First-principles data

Na2Be4(B2O5)(BO3)2 (space group P1); r2SCAN+D4; unit cell volume 1591 Å³; number of atoms in the cell 168
tetragonal TaVC2 (space group I4_1/amd); PET-OMat-S (machine-learned potential); unit cell volume (16 atoms) 164.3 Å³
monoclinic V2Ag2O7 (space group C2/c); r2SCAN; unit cell volume (44 atoms) 680.7 Å³
trigonal ordered GaTe0.25Se0.75 (space group P3m1); PBE+D3(BJ); unit cell volume (16 atoms) 414.7 Å³